Formula & Space group & System & Method & Remark & Result \\
\hline
Ni2CoSi & P2_1/m, monoclinic & - & r²SCAN & - & resistivity–mean free path product along the worst axis 11.5 ×10⁻¹⁶ Ω m²; current spin polarization 66 % \\
Mn3Co & Immm & - & r²SCAN & - & maximum spin moment within an atomic sphere 3.48 Bohr magnetons \\
CaPdPt2O6 & Cmmm, orthorhombic & - & r²SCAN & - & average ion-clamped dielectric constant 8.98 \\
Ta5Mo3 & P4/mmm, tetragonal & V_Mo (q = 0) defect (site 1 of 2), 32-site supercell, μ_Mo at the Mo-rich limit & r²SCAN+SOC & doubtful: it includes the strain energy of another functional's geometry & formation energy 3.08 eV \\
La5Ni2Au5 & C2/m, monoclinic & - & r²SCAN & - & interband part of Im ε(ω) at a photon energy of 0.5 eV 84; interband part of Im ε(ω) at a photon energy of 0.75 eV 46; interband part of Im ε(ω) at a photon energy of 1 eV 36; interband part of Im ε(ω) at a photon energy of 1.25 eV 29; interband part of Im ε(ω) at a photon energy of 1.5 eV 23; interband part of Im ε(ω) at a photon energy of 2 eV 16 \\
HfSi2GeS8 & Cmm2 & - & MACE-MPA-0 (machine-learned potential) & - & minimum optical phonon frequency ω_min at the Γ point (imaginary modes negative) -166.9 cm^-1 \\
InPS & C2/m, monoclinic & - & TASK & - & hole eff. mass (directional harmonic avg.) 1.327 m0 \\
cubic CuBr(110)/tetragonal Ga2AsP(100) [zincblende (110)], lattice match 3 & - & - & HSE06 & this method missed its lab check & hole barrier from CuBr into Ga2AsP -0.28 eV; electron barrier from Ga2AsP into CuBr 0.13 eV \\